bismuth(III) bromide in Pnnm / r²SCAN+D4 / minimum VB1–VB2 splitting over states near the VBM 0.17 eV / effective hole mass m_h* along the direction of smallest mass 0.86 mₑ / maximum eigenvalue of the hole effective-mass tensor 3.45 mₑ / energy separation between the highest and second-highest valence bands at the VBM k-point 0.39 eV / averaged effective mass of the heavier carrier type (electron or hole) 1.31 mₑ / ⟨m*⟩(heavier carrier)/⟨m*⟩(lighter carrier) 1.55
Ga₂PSCl in P3m1 / r²SCAN+D4 / minimum VB1–VB2 splitting over states near the VBM 0.00 eV / effective hole mass m_h* along the direction of smallest mass 0.54 mₑ / maximum eigenvalue of the hole effective-mass tensor 23.67 mₑ / energy separation between the highest and second-highest valence bands at the VBM k-point 0.00 eV / avg. intralayer hole eff. mass 0.54 mₑ / magnitude of the exchange splitting of the conduction band edge 0.00 eV
platinous iodide in Pnnm / r²SCAN+D4 / minimum VB1–VB2 splitting over states near the VBM 0.00 eV / effective hole mass m_h* along the direction of smallest mass 0.85 mₑ / maximum eigenvalue of the hole effective-mass tensor 2.52 mₑ / energy separation between the highest and second-highest valence bands at the VBM k-point 0.00 eV / limited electron density-of-states effective mass 4.15 mₑ
Hg₂AsCl in P2/m / r²SCAN+D4 / minimum VB1–VB2 splitting over states near the VBM 0.37 eV / effective hole mass m_h* along the direction of smallest mass 0.12 mₑ / maximum eigenvalue of the hole effective-mass tensor 4.69 mₑ / energy separation between the highest and second-highest valence bands at the VBM k-point 0.49 eV / averaged effective mass of the heavier carrier type (electron or hole) 0.32 mₑ